Nb3Al2 [P4/mbm] (at 10 GPa) was studied in PET-MAD-S 1.6 (machine-learned potential), where its mean atomic volume equals 16.1 Å^3/atom.
TaW [Pmm2, orthorhombic] was studied in MS-PBEl (remark: doubtful: the average over energy may be far from the value at the Fermi level itself, and can even change the other way), where its density of states N(E) averaged over approximately E_F ± 0.2 eV equals 0.898 states/eV per atom.
Within r²SCAN with HSE06 band edges, a F vacancy defect in CaZr2F10 [C2/c, monoclinic] (4e Wyckoff site, (x, y, z) = (0, 0.32, 0.25)) is found to have a number of unpaired electrons in the +1 charge state of 0.00, a number of unpaired electrons in the 0 charge state of 1 and a number of unpaired electrons in the -1 charge state of 0.00.
HfRuIrAl [F-43m] was studied in r2SCAN (remark: without LO-TO splitting), where its highest optical phonon frequency at Γ equals 286 1/cm.